First-principles data

rhombohedral TaW₄ (R3̄m) / r2SCAN / unit cell volume (hexagonal axes) 243.5 Å³ / number of atoms in the cell 15 / volume per atom 16.23 Å³
Hg2AuCu (P4/mmm) / r2SCAN / unit cell volume 72.27 Å³ / number of formula units Z 1
monoclinic NbTiMo₂Si₈ (Pm) / PBEsol / unit cell volume 166.6 Å³ / number of formula units Z 1 / volume per atom 13.88 Å³
trigonal Zr₃GeSn₂ (P3m1) / PBEsol / unit cell volume 147.1 Å³ / number of atoms in the cell 6
Sr3Ga4 (Immm) / MACE-MPA-0 (machine-learned potential) / unit cell volume 410.3 Å³ / number of atoms in the cell 14
AlGa3PAs3 (Pm) / PET-OMat-S (machine-learned potential) / unit cell volume 183.9 Å³ / number of atoms in the cell 8
CoPtSi4 (P4/mmm) / PBEsol / unit cell volume 84.51 Å³ / number of atoms in the cell 6
tetragonal Zr₂Ru (I4/mmm) / PET-OMAD-S (machine-learned potential) / unit cell volume (6 atoms) 110.5 Å³ / volume per atom 18.42 Å³
orthorhombic SiSe₂ (Ibam) / PBEsol / unit cell volume 343.4 Å³ / number of formula units Z 4
monoclinic AgGe₂As₃ (Cc) / r2SCAN / unit cell volume 573.3 Å³ / number of atoms in the cell 24
monoclinic LaCeBr₄ (P2/m) / r²SCAN+rVV10 / unit cell volume (Z = 1) 197.8 Å³
PdHf24Ti7O64 (Cm) / r2SCAN / unit cell volume (Z = 2) 2102 Å³
hexagonal CoTe (P6₃/mmc) / LDA / unit cell volume 67.10 Å³ / number of formula units Z 2
Ba2CuNiGe6 (Amm2) / HSE06 / unit cell volume 414.4 Å³ / number of atoms in the cell 20
monoclinic GaB₄As₅ (Cm) / r2SCAN / unit cell volume (20 atoms) 305.1 Å³
tetragonal CaLaRu₂Sn₂ (P4mm) / mBEEF / unit cell volume 146.1 Å³ / number of formula units Z 1 / volume per atom 24.36 Å³